## Gd2Co2Si5Ge (Amm2)
HSE06 results
cell volume V: 315.9 Å³
number of formula units Z: 2